DFT results

## Ag2 Ga1 Lu1 Se4 [#82]
PBEsol results
remark: doubtful
average ε∞: 7.736
long-wavelength index of refraction (isotropic average): 2.781

## Br4 Cs3 Fr2 H1 [#8]
r2SCAN results
average ε∞: 2.547
long-wavelength index of refraction (isotropic average): 1.596

## MgHgS2 [P-4m2]
PBEsol results
remark: doubtful
average ε∞: 6.443
average κL at 300 K: 2.972 W/(m K)
phonon thermal conductivity perpendicular to the c-axis at 300 K: 3.523 W/(m K)
lattice thermal conductivity κL along c at 300 K: 1.872 W/(m K)
isotropic average of the lattice thermal conductivity tensor at 300 K in the absence of isotopic disorder: 3.010 W/(m K)
long-wavelength index of refraction (isotropic average): 2.538

## In2 S3 Se1 Zn1 [#8]
PBEsol results
remark: doubtful
average ε∞: 6.835
long-wavelength index of refraction (isotropic average): 2.614